Simulation summary

Crystal & Space group & Functional & Result \\
\hline
Ta$_2$MoWC$_2$ & P3m1, #156 & rSCAN & unit cell volume 78.58 Å³; number of formula units Z 1 \\
Ti$_4$V$_2$CN & P-3m1, #164 & DFT (PBEsol) & unit cell volume (Z = 1) 101.4 Å³; volume per atom 12.67 Å³ \\
ZnTe & F-43m, #216 & PET-OMat-S+D3(BJ) (machine-learned potential) & unit cell volume (Z = 4) 225.7 Å³ \\
Ni$_4$CuAgIn$_6$ & P2/m, #10 & BEEF-vdW & unit cell volume (Z = 1) 231.1 Å³ \\
Ca$_2$PdAu & P4/mmm, #123 & r2SCAN meta-GGA & unit cell volume 90.08 Å³; number of formula units Z 1 \\
GeSi3O8 & C2 & DFT-LDA & unit cell volume 293.4 Å³; number of formula units Z 2; volume per atom 12.22 Å³ \\
Ti4RhCo3 & P4/mmm & MACE-MPA-0 (machine-learned potential) & unit cell volume 109.6 Å³; number of atoms in the cell 8; volume per atom 13.70 Å³ \\
LuNiAs & Pnma, #62 & r2SCAN meta-GGA & unit cell volume (12 atoms) 196.2 Å³ \\